{"compound": "CaCr4C4", "space_group": "I4/m, #87", "method": "r2SCAN meta-GGA", "(ρλ)_max (worst transport axis) [×10⁻¹⁶ Ω m²]": 29.6, "transport spin polarisation [%]": -8}
{"compound": "AlTi(BO3)2", "space_group": "R-3, #148", "system": "temperature: 300", "method": "Boltzmann equation in PET-OMat, on a structure that the potential relaxed and DFT didn't", "remark": "without scattering by spins", "bb component of the lattice thermal conductivity tensor at 300 K (BTE with MLIP force constants) [W/(m K)]": 20.47, "κ_L,c(300 K) from MLIP + phonon BTE [W/(m K)]": 19.44}